{"compound": "Al2CaMg2N4", "space_group": "#8", "method": "r2SCAN meta-GGA", "bulk modulus [GPa]": 139}
{"compound": "AlLa2Pt6", "space_group": "#164", "method": "r2SCAN meta-GGA", "bulk modulus [GPa]": 152}
{"compound": "Rh2Y5Zn", "space_group": "#140", "method": "r2SCAN meta-GGA", "bulk modulus [GPa]": 63}
{"compound": "Al4AuRh5", "space_group": "#123", "method": "r2SCAN meta-GGA", "bulk modulus [GPa]": 206}
{"compound": "La3O14Ti4Y", "space_group": "#166", "method": "r2SCAN meta-GGA", "bulk modulus [GPa]": 192}
{"compound": "Ge2MoTi2Zr", "space_group": "#99", "method": "PET-MAD-S 1.6 (machine-learned potential)", "bulk modulus [GPa]": 137}
{"compound": "Am2IO2", "space_group": "#12", "method": "r2SCAN meta-GGA", "bulk modulus [GPa]": 51}
{"compound": "ordered Ru2Si0.5Ge0.5", "space_group": "#26", "method": "MACE-MPA-0 (machine-learned potential)", "bulk modulus [GPa]": 294}
{"compound": "ordered CaAuIn1.5Ga0.5", "space_group": "#8", "method": "r2SCAN meta-GGA", "bulk modulus [GPa]": 66}
{"compound": "Cu2Ni5Zn2", "space_group": "#12", "method": "r2SCAN meta-GGA", "bulk modulus [GPa]": 181}
{"compound": "PtRh2V3", "space_group": "#123", "method": "SevenNet-0 (machine-learned potential)", "bulk modulus [GPa]": 240}
{"compound": "LaMn4Si2", "space_group": "#65", "method": "DFT (PBEsol)", "bulk modulus [GPa]": 161}